{"formula": "tetragonal Ni10PbSiAs2", "sg": "I4/mmm", "xc": "DFT (r2SCAN)", "remark": "doubtful: the cell and its end members may not have kept one structure", "E_mix (ref. Ni5PbAs and Ni5SiAs, both P4/mmm) [meV/atom]": 22.58}